tetragonal ordered AlSb₀.₅As₀.₅ (I4̄2d), at a temperature of 300 K
functional: r2SCAN+rVV10
median phonon MFP for thermal transport: 410 nm
median speed of heat-carrying phonons: 2.6 km s⁻¹
median lifetime of the phonons responsible for heat conduction: 140 ps